Compound	Symmetry	Case	Functional	Remark	⟨Sn–O⟩ bond length [angstrom]	⟨Sn–Te⟩ bond length [angstrom]
SnTe<sub>0.125</sub>O<sub>1.875</sub>	P4<sub>2</sub>/mnm	random alloy	r²SCAN	The cell didn't keep the structure that is given, since its atoms moved up to 2.2 Å from their sites, so its values are those of a distorted form; The semilocal gap was 1.58 eV narrower at other k-points than at the end members' valleys, so the gap is too wide by about that	2.13	2.82